Q: What does GW (G0W0@HSE06) give for Cu3PO4 (P-43m)?
A: The quasiparticle weight at valence top is 0.74 and the quasiparticle weight at conduction bottom is 0.83.

Q: What does GW (G0W0@r2SCAN) give for Al2CuAgO4 (P-6m2)?
A: The quasiparticle weight at valence top is 0.69 and the quasiparticle weight at conduction bottom is 0.77.